DFT results

* ordered Sr0.5Ca0.5Zr0.5Ti0.5O3 (F-43m): r2SCAN electron density-of-states effective mass 2.2 m0, CB effective density of states at 300 K 8.4e+19 cm⁻³, gap to the next-higher conduction band 0.00 eV, hole mass 1.9 m0, m*_DOS,h 5.4 m0, valence-band effective DOS at 300 K 3.2e+20 cm⁻³
* cesium gadolinium zinc sulfide (CsGdZnS3) (Cmcm): r²SCAN+rVV10 electron density-of-states effective mass 1.7 m0, CB effective density of states at 300 K 5.3e+19 cm⁻³, spacing of the two lowest conduction bands in the spin channel of the CBM 0.02 eV, hole mass 1.1 m0, m*_DOS,h 1.9 m0, valence-band effective DOS at 300 K 6.6e+19 cm⁻³
* NaRaScB2O6 (R-3): r2SCAN electron density-of-states effective mass 0.75 m0, CB effective density of states at 300 K 1.6e+19 cm⁻³, gap to the next-higher conduction band 0.49 eV, hole mass 1.8 m0, m*_DOS,h 2.5 m0, valence-band effective DOS at 300 K 1e+20 cm⁻³
* ZnSeO3 (zinc selenite) (Pbca): r2SCAN electron density-of-states effective mass 2.6 m0, CB effective density of states at 300 K 1.1e+20 cm⁻³, gap to the next-higher conduction band 0.00 eV, hole mass 4.3 m0, m*_DOS,h 9.1 m0, valence-band effective DOS at 300 K 6.9e+20 cm⁻³